Calculated properties

Task: estimate the PBEsol, with HSE06's band energies result for WB2Se3S [P3m1, no. 156] (carriers: holes).
Answer: acoustic-phonon contribution to the hole resistivity, to the nearest 5% 25 % and hole density-of-states effective mass (HSE06 bands) 0.94 m₀